First-principles data

r2SCAN+rVV10 run on silver indium selenide (AgInSe2) (R3m) finished: unit cell volume (hexagonal axes) = 333.5 Å³, number of formula units Z = 3
r2SCAN meta-GGA run on SOCl3 (P1) finished: unit cell volume = 285.7 Å³, number of atoms in the cell = 10
PET-MAD-S 1.6 (machine-learned potential) run on Au2Cu3 (R-3m) finished: unit cell volume (hexagonal axes, 15 atoms) = 222.4 Å³
GGA-PBEsol run on ordered Mg0.5Cd0.5S (P-4m2) finished: unit cell volume = 94.48 Å³, number of atoms in the cell = 4
r2SCAN+U run on CrInO6U (P-31c) finished: unit cell volume = 217.8 Å³, number of formula units Z = 2
HSE12s run on CaZrN2 (I41/amd) finished: unit cell volume (Z = 4) = 207.8 Å³
SevenNet-l3i5 (machine-learned potential) run on lithium zinc thiophosphate (LiZnPS4) (I-4) finished: unit cell volume (14 atoms) = 307.6 Å³, volume per atom = 21.97 Å³
GGA-PBEsol run on Bi3AsS3 (P21/m) finished: unit cell volume (Z = 2) = 369.4 Å³
HSE06 hybrid DFT run on KAuSe2 (P4/mbm) finished: unit cell volume = 229.6 Å³, number of atoms in the cell = 8
r2SCAN meta-GGA run on Mg2Zr3Rh3 (P63/mcm) finished: unit cell volume (Z = 2) = 289.6 Å³
r2SCAN meta-GGA run on C5N4Ta4Zr5 (I4/mmm) finished: unit cell volume (Z = 2) = 425.5 Å³
r2SCAN meta-GGA run on ordered Na0.5Li0.5BC (Pmm2) finished: unit cell volume = 52.19 Å³, number of atoms in the cell = 6
GGA-PBEsol run on In2AlP3 (Cc) finished: unit cell volume = 565.4 Å³, number of formula units Z = 4
SevenNet-0 (machine-learned potential) run on Co5Ta2W (Pmmm) finished: unit cell volume (8 atoms) = 102.7 Å³
HSE06 hybrid DFT run on MgTaNi2 (P4/mmm) finished: unit cell volume (Z = 1) = 59.39 Å³
OFR2 run on AuO2Sb (P21/m) finished: unit cell volume (Z = 2) = 126.1 Å³
GGA-PBE run on AlDy3Pt5 (P-62m) finished: unit cell volume (9 atoms) = 174.2 Å³
DFT-LDA run on AlCaLaSn (Amm2) finished: unit cell volume (Z = 2) = 227.5 Å³, volume per atom = 28.44 Å³
r2SCAN meta-GGA run on HfNiSi (Pnma) finished: unit cell volume = 173.0 Å³, number of formula units Z = 4
GGA-PBEsol run on W3GeSi5 (Fmm2) finished: unit cell volume (Z = 4) = 490.2 Å³, volume per atom = 13.62 Å³
r2SCAN meta-GGA run on Pb7Pt3 (Im-3m) finished: unit cell volume = 1018 Å³, number of atoms in the cell = 40
r2SCAN+rVV10 run on Ge2S2Se (Cc) finished: unit cell volume = 565.8 Å³, number of formula units Z = 4
rigid-ion Morse (force field) run on O6SnSr2Ti (Fm-3m) finished: unit cell volume (40 atoms) = 509.4 Å³
OFR2 run on Al2C2MoTi3 (P3m1) finished: unit cell volume (8 atoms) = 107.8 Å³, volume per atom = 13.47 Å³